DFT results

Compound	Space group	Functional	Bandwidth of hyperbolic dispersion [eV]	Mean imaginary part of the interband dielectric function from 800 to 2500 nm
Zr6GaBi2	P-62m	r²SCAN	0.00	34
V3W2	C2/m	r²SCAN	0.00	32
Ca2GaAl	Cmcm	r²SCAN	0.00	25
tetragonal Ba3YB24	No. 123	r²SCAN	0.33	4.7
rhombohedral V6CN3	No. 146	r²SCAN	0.00	53
monoclinic Pd2Pt4Bi	No. 12	r²SCAN	0.00	74
rhombohedral Y8CuSe4S3	No. 166	r²SCAN	0.00	27
Hf2Ga3Al3	Pmmm	r²SCAN	0.00	39